With PW91, we obtain for CsCl-type LiAg (Pm-3m) a unit cell volume of 31.92 Å³ and a number of atoms in the cell of 2. With DFT (r2SCAN), we obtain for Ni2AuSn2 (P3m1) a conventional cell volume of 84.50 Å³, a number of atoms in the cell of 5 and a volume per atom of 16.90 Å³. Calculations on BaSr3Cu2Co2O12 (Cmm2) with r2SCAN+U yield a unit-cell volume of 925.6 Å³, a number of formula units Z of 4 and a volume per atom of 11.57 Å³. With r2SCAN+rVV10, we obtain for Ac3Te2Se2 (I213) a cell volume V (Z = 4) of 900.8 Å³. Calculations on SrBi2Al2O7 (C2/m) with DFT (r2SCAN) yield a cell volume (24 atoms) of 290.2 Å³ and a volume per atom of 12.09 Å³. With DFT (r2SCAN), we obtain for MnFeSi (P-62m) a cell volume (9 atoms) of 108.9 Å³ and a volume per atom of 12.10 Å³. Calculations on InGa2AlAs4 (Amm2) with DFT (LDA) yield a unit cell volume of 380.9 Å³ and a number of formula units Z of 2. With revTPSS, we obtain for KMgBi (P4/nmm) a unit-cell volume of 204.4 Å³, a number of formula units Z of 2 and a volume per atom of 34.07 Å³. Calculations on alpha-Sr2CrO4 with DFT (LDA) yield a conventional cell volume of 171.5 Å³ and a number of formula units Z of 2. With DFT (r2SCAN), we obtain for Sr2Ag3Al (Cm) a conventional cell volume of 304.2 Å³ and a number of atoms in the cell of 12. Calculations on Th2TeI2 (R-3m) with r2SCAN+rVV10 yield a unit cell volume (hexagonal axes, Z = 3) of 508.2 Å³ and a volume per atom of 33.88 Å³. With SevenNet-0 (machine-learned potential), we obtain for Co2Ni (P-3m1) a cell volume (Z = 1) of 32.64 Å³.